Calculated properties

Within DFT-HSE06, a defect pair of an oxygen vacancy defect and tin incorporated on the gallium sublattice in monoclinic InGaZnO4 (IGZO) (P2/m) (alloy with ordered site occupancy) is found to have a metastable (+2/+3) charge transition level above the VBM of 1.24 eV, a metastable (+2/+3) charge transition level below the CBM of 1.75 eV, a metastable (+1/+2) charge transition level above the VBM of 0.97 eV and a metastable (+1/+2) charge transition level below the CBM of 2.01 eV.
Within DFT-r2SCAN, orthorhombic NiPd (Pmma) is found to have a hyperbolic spectral bandwidth Δ(ħω) of 0.00 eV and an average imaginary part of the interband relative permittivity (800–2500 nm) of 46.